Simulation summary

Calculations on orthorhombic PtPd₂Ga (No. 69) with TM (remark: doubtful: it includes the strain energy of another functional's geometry) yield a formation energy of -0.49 eV/atom.
With r2SCAN, we obtain for rhombohedral RbK₃(O₂)₃ (No. 167) a Rb 4p electron count per atom (filled states) of 6.0, a centre of gravity of the occupied Rb 4p states with respect to the Fermi energy of -11.21 eV, a K 3p electron count per atom (filled states) of 6.0, a centre of gravity of the occupied K 3p states with respect to the Fermi energy of -13.72 eV, an O 2p electron count per atom (filled states) of 4.4 and a centre of gravity of the occupied O 2p states with respect to the Fermi energy of -4.15 eV.
Calculations on Hg3(SeO4)(TeO3)2 (P21) with r2SCAN+rVV10 yield a cell volume per atom of 15.0 Å3/atom.
Calculations on orthorhombic Nb₆Mo₅Rh (No. 71) with r2SCAN yield an ε2^inter(0.5 eV) of 123, an ε2^inter(0.75 eV) of 70, an ε2^inter(1 eV) of 48, an ε2^inter(1.25 eV) of 43, an ε2^inter(1.5 eV) of 43 and an ε2^inter(2 eV) of 30.
Calculations on monoclinic C₁₂H₁₄AgN₃O₃S (No. 7) with r2SCAN+rVV10 yield a first-neighbor distance r(N–H) of 1.02 Å, a first-neighbor distance r(C–H) of 1.08 Å, a first-neighbor distance r(C–N) of 1.33 Å, a smallest carbon–carbon separation d_min of 1.38 Å, a first-neighbor distance r(O–S) of 1.46 Å and a first-neighbor distance r(Ag–N) of 2.19 Å.
With r2SCAN, we obtain for hexagonal Mg₁₀Zn₃In₃ (No. 189) an electric field gradient (EFG) Vzz at zinc nuclei of 2.27 ×10²¹ V/m², an EFG asymmetry parameter η at the Zn site of 0.35, a Zn quadrupolar coupling magnitude of 6.68 MHz, a max. NQR freq. (Zn) of 1.96 MHz, an electric field gradient (EFG) Vzz at indium nuclei of 8.27 ×10²¹ V/m² and an EFG asymmetry parameter η at the In site of 0.65.
With PBEsol on HSE06 bands with spin–orbit coupling, we obtain for tetragonal B₃N₂P (No. 119) a basal-plane μp at 300 K of 214.2 cm²/(V s), a μh,c (300 K) of 86.75 cm²/(V s), a μh along the stress axis at 300 K of 214.2 cm²/(V s) and a 300 K mobility of holes averaged over directions perpendicular to the stress of 150.5 cm²/(V s).
Calculations on orthorhombic La₂SnS₅ (No. 55) (calculated at 300 K) with r2SCAN yield a median mean free path Λ of thermal energy carriers of 14 nm, a median group velocity vg of the heat carriers of 2.3 km s⁻¹ and a κ-weighted median phonon relaxation time of 5.6 ps.
With r2SCAN, we obtain for tetragonal Y₃IrAu₂ (No. 123) a stiffness coefficient c11 of 140 GPa, a stiffness coefficient c12 of 98.8 GPa, a stiffness coefficient c13 of 83.1 GPa, a stiffness coefficient c33 of 147 GPa, a stiffness coefficient c44 of 39.2 GPa and a stiffness coefficient c66 of 37.8 GPa.
Calculations on tetragonal Hf₂Pt₂InBi (No. 122) (calculated at 600 K) with r2SCAN yield a median mean free path Λ of thermal energy carriers of 35 nm, a median group velocity vg of the heat carriers of 2.0 km s⁻¹ and a κ-weighted median phonon relaxation time of 14 ps.
With r2SCAN, we obtain for electrons trapped by the film itself in amorphous HfSiO4 (mean over sites) (remark: the same calculation in HSE06 failed its lab check; a learned potential made the glass) an acceptor ionization energy (0/−1) of 4.47 eV, a (−1/−2) double acceptor level above the valence band of 4.39 eV and a (0/−2) transition level above the valence band of 4.43 eV.
With r2SCAN+rVV10, we obtain for amorphous Si10Se90 (remark: a learned potential made the glass) a mass density of 3.96 g/cm3.
Calculations on Ruddlesden-Popper Ca₃Ti₂O₇ (100) grown on monoclinic La₂Si₂O₇ (011) with r2SCAN+rVV10 with HSE06 band edges yield a valence band lineup (Ca₃Ti₂O₇ measured from La₂Si₂O₇) of 0.55 eV and a conduction band lineup (Ca₃Ti₂O₇ measured from La₂Si₂O₇) of -2.37 eV.
Calculations on monoclinic YCuSnSe₃ (No. 11) with r2SCAN yield a formation energy of -1.06 eV/atom.
Calculations on orthorhombic Ca₂Si (011) with a chalcopyrite CuAlTe₂ (110) overlayer with r2SCAN+rVV10 yield a work of separation per unit area of 1.24 J/m², a shortest interatomic distance across the interface of 2.27 Å and an interface dipole Δ of 2.35 eV.
Calculations on Fe6Si2H (Fm-3m) with r2SCAN yield a largest site-resolved magnetic moment of 2.41 μB, a net magnetization of 1.85 T, an abs((N_↑ − N_↓)/(N_↑ + N_↓)) at EF of 27 % and a FM stabilisation energy against the most favourable competing order of 102 meV per magnetic atom.
With r2SCAN+U, we obtain for monoclinic CsK₂WF₆ (No. 14) a spacing between the uppermost valence band and the next one of like spin of 0.00 eV.
Calculations on triclinic CsPu(SO₄)₂ (No. 2) with r2SCAN yield a Pu local moment of 4.46 μB.
Calculations on monoclinic LaAg₃Si₂ (No. 12) with r2SCAN yield an intraband plasma frequency of 3.54 eV, a Fermi velocity vF (rms) of 5.96 ×10⁵ m/s, a figure of merit ρ0λ of 24.5 ×10⁻¹⁶ Ω m², a minimum plasma frequency of 2.60 eV, an ωp,max of 4.28 eV and a product of resistivity and electron mean free path along the most favourable axis of 17.4 ×10⁻¹⁶ Ω m².
Calculations on tetragonal NaIn₃P₂Te₂ (No. 115) with PET-MAD-S 1.6 (machine-learned potential) yield a lowest zone-centre optic mode frequency (negative when imaginary) of 30.85 cm⁻¹.
With r2SCAN, we obtain for cubic SrPd₃O₄ (No. 223) an average Sr Bader charge of 1.58 e, an average Pd Bader charge of 0.82 e and an average O Bader charge of -1.01 e.
Calculations on monoclinic ZnCd₅Se₃Te₃ (No. 6) with PBEsol yield a mean separation ⟨d⟩ between tellurium and its 4 closest neighbors of 2.761 Å.
Calculations on orthorhombic GaTiSe₃ (No. 62) with r2SCAN+rVV10 yield a Pugh ratio (K/G) of 1.99, a longitudinal acoustic velocity of 3.40 km s⁻¹, a shear wave velocity of 1.86 km s⁻¹, an average sound velocity of 2.08 km s⁻¹, a θ_Debye of 214 K and a minimum lattice thermal conductivity κ_min of 0.47 W/(m·K).
Calculations on tetragonal MnCoS₂ (No. 115) with rev-vdW-DF2 yield a formation energy of -0.65 eV/atom.
Calculations on the (001) surface of W2O3I4 (C2/m) with r2SCAN+D4 yield a surface energy γ of 0.10 J/m².
Calculations on ullmannite-type IrSbSe (P213) with r2SCAN yield a Pugh ratio (K/G) of 1.58, a longitudinal acoustic velocity of 4.93 km s⁻¹, a shear wave velocity of 2.89 km s⁻¹, an average sound velocity of 3.20 km s⁻¹, a θ_Debye of 351 K and a minimum lattice thermal conductivity κ_min of 0.80 W/(m·K).
Calculations on tetragonal MgZn₂BeO₄ (No. 121) (calculated at 300 K) with r2SCAN yield an intragrain lattice thermal conductivity along a for a grain size of 100 nm of 16 W/(m·K), a b-axis lattice thermal conductivity of a single 100 nm grain of 16 W/(m·K) and a phonon thermal conductivity in the c direction inside one 100 nm grain of 12 W/(m·K).
With HSE06, we obtain for Zn on W's site in Zn3WN4 (Pmn21) a (+3/+2) triple donor level above the valence band of 0.07 eV, a (+3/+2) triple donor level below the conduction band of 3.77 eV, a (+2/+1) double donor level above the valence band of 1.46 eV, a (+2/+1) double donor level below the conduction band of 2.38 eV, a (−2/−3) triple acceptor level above the valence band of 2.16 eV and a (−2/−3) triple acceptor level below the conduction band of 1.69 eV.
With r2SCAN, we obtain for orthorhombic Ta₃WIr₄ (No. 47) a real dielectric function ε1(633 nm) of 10 and an imaginary permittivity ε″ at 633 nm of 16.
With DD-RSH-CAM, we obtain for S on P's site in SrPTe3 (P21/c) a (+1/−1) transition level above the valence band of 1.29 eV, a (+1/−1) transition level below the conduction band of 0.65 eV, a (−1/−2) double acceptor level above the valence band of 1.71 eV, a (−1/−2) double acceptor level below the conduction band of 0.24 eV, a (−2/−3) triple acceptor level above the valence band of 1.78 eV and a (−2/−3) triple acceptor level below the conduction band of 0.16 eV.
Calculations on Bi 4f in tetragonal BaZnBi₂ (No. 139) (reference: bismuth, in space group 166) with r2SCAN yield a binding energy with respect to EF of 156.38 eV, a core-level shift (CLS) of -0.62 eV, an initial-state component of the XPS chemical shift of -0.53 eV and a relaxation contribution to the binding energy shift of -0.08 eV.
Calculations on orthorhombic Ni₅AuSn₂ (No. 38) with r2SCAN yield an electron-phonon coupling constant λ of 0.205 and an average distance an electron travels between collisions at 300 K of 9.789 nm.